Task: estimate the GGA-PBEsol result for FeMn3Ni3 in R3m.
Answer: D(E) averaged from about 0.2 eV below to about 0.2 eV above E_F 1.503 states/eV per atom

Task: estimate the HSE06 result for CuPd2In3 in P4/mmm.
Answer: D(E) averaged from about 0.2 eV below to about 0.2 eV above E_F 0.256 states/eV per atom